Computed values

| crystal | space group | case | method | remark | result |
|---|---|---|---|---|---|
| MgRuAl | I4mm | - | r²SCAN | - | width of hyperbolic range 0.00 eV; mean interband ε2 from 800 to 2500 nm 13 |
| SnCoAs | No. 14 | - | r²SCAN | - | absorption of a small sphere in water (400 to 700 nm) 9.4 μm²/μm³; absorption of a small sphere in water (700 to 1350 nm) 4.5 μm²/μm³ |
| Ta5Ti4NaC8Sb2 | No. 166 | - | r²SCAN | - | density 9.42 g/cm³; energy above competing phases 51 meV/atom; cohesive energy 7.03 eV/atom; states at Fermi level 0.36 per eV per atom |
| VTiB2 | No. 38 | - | r²SCAN | - | absorption of a small sphere in water (400 to 700 nm) 12 μm²/μm³; absorption of a small sphere in water (700 to 1350 nm) 5.0 μm²/μm³ |
| Ga4Sc4Y5 | No. 87 | - | r²SCAN | - | states at the Fermi level per eV per atom of its element (Y 4d) 0.77; states at the Fermi level per eV per atom of its element (Sc 3d) 0.90; states at the Fermi level per eV per atom of its element (Ga 4s) 0.011; states at the Fermi level per eV per atom of its element (Ga 4p) 0.28 |
| ZrTe2(0001)/tetragonal BaTiO3(100) | - | - | r2SCAN+rVV10 | - | shortest distance across 3.46 Å; interface dipole 1.80 eV |
| KAuS2O8 | No. 15 | - | r²SCAN | - | nearest neighbours (S–O) 1.43 Å; nearest neighbours (Au–O) 2.00 Å; nearest neighbours (K–O) 2.76 Å |
| RbSrPS4 | P21/m | - | r2SCAN+rVV10 shifted to the HSE06 gap | - | refractive index at long wavelengths 2.03; electronic permittivity 4.13; refractive index at 589 nm 2.09; birefringence at long wavelengths 0.046; birefringence at 589 nm 0.054; Abbe number 24 |
| CrB2F8 | No. 15 | - | r2SCAN+U and HSE06 | - | electronic permittivity 1.87; ionic permittivity 2.18; refractive index 1.37; birefringence 0.032; reflectance below the gap 0.024; electronic polarisability 7.18 Å³ per formula unit |
| scheelite VLuO4 | - | T = 300 K | r²SCAN | - | median free path (heat carriers) 33 nm; median speed (heat carriers) 2.9 km/s; median lifetime (heat carriers) 9.4 ps |
| NiBiO3 | No. 14 | - | r²SCAN | - | bulk modulus 137 GPa |
| Pd2P2O7 | C2/c | holes | r2SCAN + spin-orbit coupling | The undoped crystal's own electrons and holes change the coefficient by 10 μV/K or more up to 10¹⁹ per cm³ at 900 K, and the second set's often at heavier doping and lower temperature too. Those values, of which some even have their sign reversed, hang on the gap, and on giving electrons and holes the same relaxation time. r2SCAN usually makes a gap too narrow. HSE06 gives these bands a gap of 2.85 eV; The holes are so heavy that they may hop rather than move in bands, which the calculation assumes | highest power factor over relaxation time (300 K) 6.2 ×10¹⁰ W/(m K² s); highest power factor over relaxation time (600 K) 5.7 ×10¹⁰ W/(m K² s); highest power factor over relaxation time (900 K) 5.2 ×10¹⁰ W/(m K² s) |
| Y2GeI2 | R-3m | - | r2SCAN+rVV10 shifted to the HSE06 gap | - | refractive index at 589 nm (across c) 2.64; refractive index at 589 nm (along c) 3.27 |
| MoZnN2 | No. 186 | (10-10) face | r²SCAN | - | surface ionization energy 3.70 eV |
| CdAg2GeS4 | No. 31 | point defect Cd_Ag, in the growth regime where the defect forms most readily | r2SCAN with HSE06 band edges | further charges may be stable | formation energy with Fermi level at valence band top (charge +1) -0.76 eV; formation energy with Fermi level at valence band top (charge 0) 0.97 eV; formation energy with Fermi level at valence band top (charge -1) 3.12 eV |
| zincblende SiC | - | point defect B_C | HSE06 | - | net spin moment (charge +1) 2 μB; net spin moment (charge 0) 1 μB; net spin moment (charge -1) 0 μB |
| Nb2TaC2 | No. 71 | - | r²SCAN | - | unscreened plasma energy of free electrons 4.56 eV; least unscreened plasma energy over polarisations 3.18 eV; lowest plasmon 23.02 eV; sunlight absorbed by an opaque piece 45 %; daylight through a 10 nm film 22 %; width of hyperbolic range 0.00 eV |
| NaH6TeO6F | No. 146 | - | r2SCAN+rVV10 and r2SCAN | signs depend on the cell's orientation | piezoelectric stress coefficient (e11) -0.09 C/m²; piezoelectric stress coefficient (e14) 0.03 C/m²; piezoelectric stress coefficient (e15) -0.01 C/m²; piezoelectric stress coefficient (e22) -0.03 C/m²; piezoelectric stress coefficient (e31) 0.30 C/m²; piezoelectric stress coefficient (e33) 0.71 C/m² |
| GaInZnO4 | No. 160 | point defect La_In, in the growth regime where the defect forms most readily | r2SCAN with HSE06 band edges | - | formation energy with Fermi level in mid gap 1.24 eV |
| Hg4MgTe5 | No. 36 | - | r2SCAN+rVV10 | - | bulk modulus 42 GPa |
| C10H10Br2N2Pd | C2/m | -3% biaxial strain in the (100) plane | sX-LDA | - | calculated smallest direct gap 3.471 eV |
| C8H4As2 | No. 14 | - | TASK | doubtful | mean electron mass 1.90 m_e |
| RuLaO4F | No. 12 | - | r²SCAN | - | bulk over shear modulus 3.71; longitudinal sound speed 3.98 km/s; transverse sound speed 1.77 km/s; mean sound speed 2.00 km/s; Debye temperature 226 K; minimum lattice thermal conductivity 0.61 W/(m K) |
| CoLa4O8 | No. 65 | - | r2SCAN+U | - | mean spins with what they induce (Co) 1 μB |